Calculated properties

derived from diffusion Monte Carlo on cohesion (with LDA's fixed nodes, against r2SCAN) run on sodium magnesium antimonide NaMgSb [P4/nmm] finished: decrease in cohesive energy E_coh with diffusion Monte Carlo (DMC) = 0.08 eV per atom